Calculated properties

According to r2SCAN+U+rVV10, monoclinic CuUCl6 (space group C2/m) has a magnetization M of 0.12 μB/atom. At the r2SCAN+U level, orthorhombic LuVO3 (space group Pnma) shows a magnetization M of 0.40 μB/atom. According to r2SCAN+U, trigonal Ra2MnF6 (space group P-3m1) has a magnetization M of 0.00 μB/atom. According to r2SCAN+U, rhombohedral FrNiAsO4 (space group R-3) has a magnetization M of 0.00 μB/atom. At the DFT-HSE06 level, cubic Si7C (space group P-43m) shows a magnetization M of 0.00 μB/atom. At the DFT-r2SCAN level, MnRh4Zn5 (space group C2/m) shows a magnetization M of 0.00 μB/atom. According to DFT-r2SCAN, tetragonal Sc2Zr2BiSb (space group I4mm) has a magnetization M of 0.00 μB/atom. According to DFT-r2SCAN, monoclinic LiYO2 has a magnetization M of 0.00 μB/atom. According to r2SCAN+rVV10, cubic HfZr3BN3 (space group Pm-3m) has a magnetization M of 0.00 μB/atom. According to vdW-DF2, CsCl-type ZrIr has a magnetization M of 0.00 μB/atom. According to B3LYP, tetragonal FeGe2 (space group I4/mcm) (remark: in its own antiferromagnetic order) has a magnetization M of 0.00 μB/atom. At the DFT-r2SCAN level, orthorhombic SrNpO3 (space group Imma) shows a magnetization M of 0.00 μB/atom.